Calculated properties

According to GGA-PBEsol, FeAs2 in Pnnm has a volume of the conventional unit cell (6 atoms) of 88.72 Å³.
According to GGA-PBEsol, Li2NaF3 in P-3m1 has a volume of the conventional unit cell (6 atoms) of 56.94 Å³ and a volume per atom of 9.490 Å³.